First-principles data

BaPd2In3 (space group Cmcm, #63) by PBEsol with the coupling to phonons => Sommerfeld coefficient γ 10.35 mJ/(mol K²)